Pt₄VTa₃ (space group I4/mmm) by PET-OMAD-S (machine-learned potential) → conventional cell volume 245.2 Å³, number of atoms in the cell 16
WHfCSi (space group R3m) by PBEsol → conventional cell volume (hexagonal axes, 12 atoms) 168.0 Å³
SrNH (space group R3m) by r2SCAN+rVV10 → conventional cell volume (hexagonal axes) 123.5 Å³, number of atoms in the cell 9
Mg3Se5I4 (space group C2) by HSE06+D3 → conventional cell volume 743.8 Å³, number of formula units Z 2
ε-FeSi-type nickel monosilicide by r²SCAN → conventional cell volume 89.05 Å³, number of formula units Z 4
AuCuCa₂O₄ (space group P4/mmm) by MACE-MPA-0 (machine-learned potential) → conventional cell volume 115.0 Å³, number of formula units Z 1, volume per atom 14.37 Å³
NiMg (space group Pm3̄m) by r²SCAN → conventional cell volume (Z = 1) 27.42 Å³, volume per atom 13.71 Å³
SnGe₂Si₅ (space group Amm2) by LDA → conventional cell volume 345.3 Å³, number of formula units Z 2
IrCaO₄ (space group P2/c) by HSE06 → conventional cell volume (Z = 2) 154.7 Å³
TiFe₂BaO₆ (space group R3m) by r2SCAN+U → conventional cell volume (hexagonal axes) 2947 Å³, number of atoms in the cell 240
CoNiP2 (space group Pmma) by PET-OMat-S (machine-learned potential) → conventional cell volume 97.66 Å³, number of atoms in the cell 8
TaWNb2P4 (space group Fmm2) by vdW-DF2 → conventional cell volume 536.4 Å³, number of atoms in the cell 32
GaAlZr₈ (space group P4/m) by PET-OMat-S (machine-learned potential) → conventional cell volume (10 atoms) 215.0 Å³
NbSSe (space group R3m) by PBE+D3(BJ) → conventional cell volume (hexagonal axes) 177.1 Å³, number of atoms in the cell 9
Ca2Mn2AsCl5 (space group P-3m1) by r2SCAN+U+rVV10 → conventional cell volume 500.6 Å³, number of formula units Z 2, volume per atom 25.03 Å³
Rh₃LaB₂ (space group P6/mmm) by r2SCAN+rVV10 → conventional cell volume (6 atoms) 81.12 Å³, volume per atom 13.52 Å³